DFT results

Formula; Space group; Functional; Remark; Result
HgZn3S4; P3m1; PET-OMAD-S (machine-learned potential); -; "unit cell volume 164.9 Å³; number of atoms in the cell 8"
ottemannite (Sn2S3); Pnma, orthorhombic; PBEsol; -; "unit cell volume 458.1 Å³; number of atoms in the cell 20; volume per atom 22.90 Å³"
TlCaF5; P4/nbm, tetragonal; r2SCAN; -; unit cell volume (Z = 2) 168.7 Å³
SnPtS2Se2; P2/m, monoclinic; LDA; -; "unit cell volume 126.9 Å³; number of atoms in the cell 6; volume per atom 21.15 Å³"
CH6Cl6N3Sb; P2_1/c, monoclinic; r2SCAN+rVV10; -; conventional cell volume (Z = 4) 1114 Å³
Heusler LiRhGa2; -; PET-OMAD-S (machine-learned potential); -; "unit-cell volume 214.3 Å³; number of atoms in the cell 16"
AuCu7O4; P2/m, monoclinic; MACE-MPA-0+D3(BJ) (machine-learned potential); doubtful: it relaxed to a cell whose proportions differ from the given one's by over 8%; volume of the unit cell (12 atoms) 158.4 Å³
CaVO2; R-3m, rhombohedral; r2SCAN+U; -; "cell volume V (hexagonal axes) 139.3 Å³; number of atoms in the cell 12"
ZnSn3; P6_3/mmc, hexagonal; PBEsol; -; "volume of the conventional unit cell (8 atoms) 190.1 Å³; volume per atom 23.76 Å³"
AgInSi2As4; I-4, tetragonal; r2SCAN; -; "cell volume 376.6 Å³; number of formula units Z 2"
Cs2CuInCl6; R3m; rev-vdW-DF2; -; cell volume V (hexagonal axes, 30 atoms) 861.0 Å³
Pd3In; Pmmn, orthorhombic; PET-MAD-S 1.6 (machine-learned potential); -; unit cell volume (8 atoms) 128.3 Å³
Sr2GaPO6; Fm-3m, cubic; PET-OMAD-S (machine-learned potential); -; unit cell volume (40 atoms) 414.5 Å³
Mg2CuAg; Fm-3m, cubic; r2SCAN; -; "conventional cell volume 266.6 Å³; number of atoms in the cell 16"
Co2CuGe2; Pmma, orthorhombic; r2SCAN; -; "cell volume V (Z = 2) 125.9 Å³; volume per atom 12.59 Å³"
Ag2ZnAlF7; Imma, orthorhombic; r2SCAN+rVV10; -; cell volume V (Z = 4) 546.9 Å³